We ran DFT (PBEsol) on rock-salt MgS (Fm-3m) and found that its mean linear expansion coefficient α at 300 K is 14.89 ppm/°C, its Grüneisen parameter at 300 K is 1.643, its isobaric heat capacity at 300 K is 45.98 J/(mol K) and its S at 298.15 K is 50.50 J/(mol K). In the lab, it shows a linear thermal expansion coefficient of 14.6 10⁻⁶/K (cubic), a heat capacity of 45.6 J/(mol K) (298 K) and a standard entropy of 50.33 J/(mol K) (298.15 K).